DFT results

indium bismuthide (space group F-43m, #216); BLYP; unit cell volume (Z = 4): 348.0 Å³
Sb4Se4Br3Cl (space group Cm, #8); LDA; unit cell volume: 666.2 Å³; number of atoms in the cell: 24
BaY4Ge5 (space group Cmcm); r²SCAN; unit cell volume (Z = 4): 1040 Å³; volume per atom: 26.01 Å³
Te (space group Pm-3m); SevenNet-0 (machine-learned potential); unit cell volume: 32.74 Å³; number of atoms in the cell: 1
Nb-Cd compound NbCd3 (space group Pm-3m, #221); HSE06; unit cell volume (4 atoms): 78.39 Å³; volume per atom: 19.60 Å³
Mg3Al3InSc2O12 (space group Cm, #8); r²SCAN; unit cell volume (42 atoms): 457.8 Å³
Ti2WNiSi4 (space group Pm); PBEsol; unit cell volume (8 atoms): 109.3 Å³
TiHf4S5Se5 (space group P3m1, #156); r2SCAN+D3(BJ); unit cell volume: 347.3 Å³; number of formula units Z: 1; volume per atom: 23.16 Å³
Na2Li2SeTe (space group P4mm, #99); LDA; unit cell volume (6 atoms): 134.7 Å³
Tl3SbTeS2 (space group Cm, #8); HSE06+D3; unit cell volume: 405.9 Å³; number of atoms in the cell: 14
Gd3NiAlO7 (gadolinium nickel aluminum oxide) (space group P63, #173); r²SCAN; unit cell volume: 298.1 Å³; number of formula units Z: 2
Ac2OTe2 (space group Ibam); r2SCAN+rVV10; unit cell volume: 614.4 Å³; number of formula units Z: 4